Calculated properties

crystal; space group; theory; result
Na4SSe; P4/mmm, No. 123; GGA-PBEsol; "unit cell volume 145.7 Å³; number of atoms in the cell 6"
Nb12HfO29; I-4m2, No. 119; r²SCAN; "unit cell volume 1123 Å³; number of atoms in the cell 84"
γ-CsPbI3; Pnma; BLYP; volume of the unit cell (Z = 4) 1091 Å³
Sc12Co6Sb; Im-3; r²SCAN; "cell volume V (Z = 2) 725.0 Å³; volume per atom 19.08 Å³"
In5PdSr; P4/mmm, No. 123; r²SCAN; "unit cell volume 174.9 Å³; number of formula units Z 1"
GeSc2Se2Te2; I-4m2, No. 119; r²SCAN; cell volume V (Z = 2) 367.1 Å³
Na3AsP2H18; P-3m1, No. 164; PET-MAD-S 1.6 (machine-learned potential); volume of the conventional unit cell (24 atoms) 219.3 Å³
In3Pt2; P-3m1, No. 164; r²SCAN+rVV10; unit-cell volume (Z = 1) 99.25 Å³
AlRe2; I4/mmm, No. 139; r²SCAN; "conventional cell volume 85.20 Å³; number of atoms in the cell 6"
HfTiSr2O6; P4/mmm, No. 123; SevenNet-0 (machine-learned potential); "unit cell volume 132.8 Å³; number of formula units Z 1"
Al2Se3; I41md; mBEEF; "unit cell volume (Z = 4) 564.2 Å³; volume per atom 28.21 Å³"
Co2SrO3; Cmcm, No. 63; r²SCAN+U; conventional cell volume (24 atoms) 301.2 Å³
Sn2BiKO6; R3, No. 146; MACE-MPA-0 (machine-learned potential); unit cell volume (hexagonal axes, Z = 3) 420.9 Å³
ScHO; I41md, No. 109; r²SCAN; "cell volume V 157.6 Å³; number of atoms in the cell 12"
WMoO6; P4mm; GGA-PBE; "conventional cell volume 115.9 Å³; number of atoms in the cell 8"
SnHgAg2Se3S; Cm, No. 8; HSE06+D3; volume of the unit cell (Z = 2) 416.5 Å³
Cu2GeS3 (copper germanium sulphide); Cmc21, No. 36; HSE; "unit cell volume 447.8 Å³; number of formula units Z 4; volume per atom 18.66 Å³"
SnZnP2O8; C2/m, No. 12; GGA-PBEsol; "conventional cell volume 280.6 Å³; number of formula units Z 2; volume per atom 11.69 Å³"
Au2InGaTe4; I-42m; HSE; "cell volume 506.3 Å³; number of formula units Z 2; volume per atom 31.65 Å³"
Pb5Se4Te; R3m, No. 160; LDA; "unit cell volume (hexagonal axes) 919.2 Å³; number of atoms in the cell 30"
Sc4S7O; Cm, No. 8; r²SCAN; "unit cell volume (Z = 2) 447.9 Å³; volume per atom 18.66 Å³"
Cu7InO4; C2/m, No. 12; GGA-PBE; "cell volume V 356.6 Å³; number of atoms in the cell 24; volume per atom 14.86 Å³"
GeSnO4; Cmmm, No. 65; LDA; "cell volume 125.6 Å³; number of atoms in the cell 12"
SnRhTiLi; F-43m, No. 216; LDA; "conventional cell volume (16 atoms) 234.0 Å³; volume per atom 14.63 Å³"
ZnCu2SnTe3Se; Cm; GGA-PBEsol; "conventional cell volume 425.1 Å³; number of formula units Z 2"
Sn2InPd3; P63/mmc, No. 194; PET-OMAD-S (machine-learned potential); "cell volume V 239.3 Å³; number of atoms in the cell 12"
AgBiS2 (silver bismuth sulphide); P4/nmm, No. 129; r²SCAN; unit cell volume (8 atoms) 197.4 Å³
Hf2RhAu; P4/mmm; r²SCAN; "cell volume 73.15 Å³; number of formula units Z 1; volume per atom 18.29 Å³"
Co3Pd; Imm2; GGA-PBEsol; unit-cell volume (Z = 2) 93.09 Å³
KPd2O3; R-3m; r²SCAN+rVV10; "unit cell volume (hexagonal axes, 36 atoms) 588.2 Å³; volume per atom 16.34 Å³"
RhCdTlCl6; P312, No. 149; HSE; "unit-cell volume 263.7 Å³; number of formula units Z 1"
CuLaCsO3; C2/m, No. 12; r²SCAN+U; cell volume (Z = 4) 418.1 Å³